[r2SCAN+rVV10] Bi₂K₈Te (space group Immm, No. 71): field gradient Vzz (Bi) = -12.9 ×10²¹ V/m², field gradient's asymmetry (Bi) = 0.11, quadrupole coupling size (Bi) = 132 MHz, highest NQR line (Bi) = 22.0 MHz, field gradient Vzz (Te) = 9.48 ×10²¹ V/m², field gradient's asymmetry (Te) = 0.32